Hf3Zr4GeO16 (P-42m); HSE06; cell volume V 262.6 Å³; number of atoms in the cell 24
magnesium zinc oxide (MgZn4O5) (P3m1); rigid-ion Morse (force field); cell volume V 234.3 Å³; number of atoms in the cell 20
Mg2ScNbO6 (R3); r2SCAN; cell volume V (hexagonal axes) 328.2 Å³; number of formula units Z 3; volume per atom 10.94 Å³
Co2GeWO7 (Cm); PET-OMat-S (machine-learned potential); cell volume V (Z = 2) 290.2 Å³; volume per atom 13.19 Å³
γ′-tetracobalt nitride; SCAN; cell volume V (5 atoms) 50.93 Å³
intermetallic Fe2CoSn3 (Cmmm); r2SCAN (remark: doubtful); cell volume V (Z = 2) 218.8 Å³
intermetallic Fe2Ni3 (I4/mmm); r²SCAN+rVV10; cell volume V (Z = 2) 109.1 Å³
SrCaSn2S4 (P2/m); PBEsol; cell volume V 196.4 Å³; number of formula units Z 1
strontium hafnium tin oxide (Sr23Hf4SnO32) (Cmmm); r2SCAN; cell volume V 2078 Å³; number of atoms in the cell 120
TaZr3O3NS4 (P2_1); r2SCAN; cell volume V (24 atoms) 367.0 Å³
Pd2Se3S (P21); r²SCAN+rVV10; cell volume V 254.9 Å³; number of formula units Z 2
intermetallic MgAu2 (I4/mmm); r2SCAN; cell volume V (6 atoms) 105.1 Å³; volume per atom 17.52 Å³
potassium chromium oxide (KCr3O4) (Pmmm); r²SCAN+U; cell volume V 102.4 Å³; number of formula units Z 1
Y2PF3 (Cmmm); PET-MAD-S 1.6 (machine-learned potential); cell volume V 288.2 Å³; number of formula units Z 2
intermetallic MgAu2ZnAl (P3m1); r2SCAN; cell volume V 89.94 Å³; number of formula units Z 1
V2Nb2GeSi (P4mm); SevenNet-l3i5 (machine-learned potential); cell volume V 91.38 Å³; number of formula units Z 1; volume per atom 15.23 Å³
beryllium orthosilicate (I-4); r2SCAN; cell volume V 119.1 Å³; number of formula units Z 2
CuCd2MnS4 (I-42m); r2SCAN; cell volume V (Z = 2) 352.0 Å³
TiV3C2 (P3m1); HSE06; cell volume V (Z = 1) 66.03 Å³; volume per atom 11.01 Å³
AgPtCu6 (P-6m2); PBE; cell volume V 104.7 Å³; number of formula units Z 1; volume per atom 13.09 Å³
calcium tin oxide (CaSnO2) (P4mm); r2SCAN; cell volume V 71.30 Å³; number of atoms in the cell 4; volume per atom 17.83 Å³
CaSrNI (P-3m1); PET-MAD-S 1.6 (machine-learned potential); cell volume V (8 atoms) 198.7 Å³
barium silver phosphide (BaAgP) (Cmcm); r2SCAN; cell volume V (12 atoms) 314.0 Å³
intermetallic CrZn (P4/nmm); SCAN+rVV10; cell volume V 49.56 Å³; number of atoms in the cell 4